Computed values

monoclinic Fe1 Ni1 in #10 was studied in SevenNet-l3i5 (machine-learned potential), where its conventional cell volume (8 atoms) equals 90.84 Å³.

cubic La1 N2 in #225 was studied in MACE-MPA-0 (machine-learned potential), where its conventional cell volume (Z = 4) equals 198.6 Å³.

hexagonal manganese monoarsenide (MnAs) in #194 was studied in r²SCAN, where its conventional cell volume (8 atoms) equals 143.0 Å³.

Within r²SCAN, NiPd3Zn in C2/c is found to have a conventional cell volume (20 atoms) of 276.4 Å³ and a volume per atom of 13.82 Å³.

Within r²SCAN, cubic Cu1 Ga1 Mg1 Pd1 in #216 is found to have a conventional cell volume (16 atoms) of 230.4 Å³.

Within HSE, monoclinic Ge5 Si3 in #8 is found to have a conventional cell volume (16 atoms) of 348.2 Å³.

hexagonal Mo1 N2 W1 in #194 was studied in PET-OMat-S (machine-learned potential), where its conventional cell volume equals 81.37 Å³ and its number of formula units Z equals 2.

antiperovskite Ni3InN was studied in AM05, where its conventional cell volume equals 55.90 Å³ and its number of formula units Z equals 1.

Within GGA-PBE, orthorhombic palladium monosilicide is found to have a conventional cell volume (8 atoms) of 120.8 Å³ and a volume per atom of 15.10 Å³.

metallic silver (Ag) was studied in GGA-PBEsol, where its conventional cell volume (4 atoms) equals 66.48 Å³.

Within GGA-PBEsol, Sc2InN in C2/m is found to have a conventional cell volume of 133.6 Å³ and a number of atoms in the cell of 8.

Within r2SCAN+rVV10, TeO3 in R-3c is found to have a conventional cell volume (hexagonal axes, Z = 6) of 271.5 Å³ and a volume per atom of 11.31 Å³.

Within r2SCAN+U, Ba2SrCoO4(O2) in P-1 is found to have a conventional cell volume (20 atoms) of 337.0 Å³ and a volume per atom of 16.85 Å³.

MoTi3C4 in I4/mmm was studied in GFN1-xTB (tight binding), where its conventional cell volume equals 157.6 Å³ and its number of formula units Z equals 2.

Within GGA-PBE, hexagonal C1 Sn3 Zr5 in #193 is found to have a conventional cell volume (Z = 2) of 366.5 Å³ and a volume per atom of 20.36 Å³.

hexagonal Al1 Os3 Sc2 in #194 was studied in r²SCAN, where its conventional cell volume (12 atoms) equals 197.6 Å³.

Within LDA, Ag6AlSn in Pmm2 is found to have a conventional cell volume of 132.9 Å³, a number of formula units Z of 1 and a volume per atom of 16.62 Å³.

rock salt lutetium(III) nitride was studied in GGA-PBE, where its conventional cell volume (Z = 4) equals 108.7 Å³ and its volume per atom equals 13.59 Å³.

Within r²SCAN, rhombohedral La1 O2 Tl1 in #166 is found to have a conventional cell volume (hexagonal axes, 12 atoms) of 231.4 Å³.

Within r2SCAN+rVV10, monoclinic Ba7 Fe4 K1 S16 in #6 is found to have a conventional cell volume of 711.5 Å³, a number of atoms in the cell of 28 and a volume per atom of 25.41 Å³.

Within MACE-MPA-0 (machine-learned potential), tetragonal Cd7 Ge1 in #123 is found to have a conventional cell volume (Z = 1) of 178.9 Å³.

tetragonal trilithium niobate (Li3NbO4) in #139 was studied in r2SCAN+D3(BJ)-ATM, where its conventional cell volume equals 140.6 Å³, its number of atoms in the cell equals 16 and its volume per atom equals 8.789 Å³.

Al2TiSe4 in P-3m1 was studied in r2SCAN+rVV10, where its conventional cell volume (7 atoms) equals 165.2 Å³.

ZrMoSe3Te in P3m1 was studied in r2SCAN+rVV10, where its conventional cell volume (6 atoms) equals 144.1 Å³ and its volume per atom equals 24.01 Å³.

Within PET-OMat-S (machine-learned potential), Fe2CoB2 in P4/mbm is found to have a conventional cell volume of 84.70 Å³ and a number of atoms in the cell of 10.

Within vdW-DF-cx, Nb4S3Te5 in Pm is found to have a conventional cell volume of 294.7 Å³ and a number of atoms in the cell of 12.

LuTaO4 in P21 was studied in GGA-PBEsol, where its conventional cell volume equals 133.0 Å³ and its number of formula units Z equals 2.

Ag3CuSe2 in Ibam was studied in PET-OMAD-S (machine-learned potential) (remark: doubtful: it relaxed to a cell whose proportions differ from the given one's by over 8%), where its conventional cell volume equals 442.9 Å³ and its number of atoms in the cell equals 24.

monoclinic O8 Sn3 Zr1 in #8 was studied in r²SCAN, where its conventional cell volume equals 343.9 Å³ and its number of formula units Z equals 2.

monoclinic Br2 Cl2 H2 Li1 Rb1 in #5 was studied in SevenNet-0 (machine-learned potential), where its conventional cell volume (16 atoms) equals 443.0 Å³.

monoclinic sodium bismuth disulfide (NaBiS2) in #15 was studied in r2SCAN+rVV10, where its conventional cell volume (Z = 4) equals 374.4 Å³.

tetragonal tantalum tetratelluride (TaTe4) in #124 was studied in r²SCAN, where its conventional cell volume equals 302.9 Å³ and its number of atoms in the cell equals 10.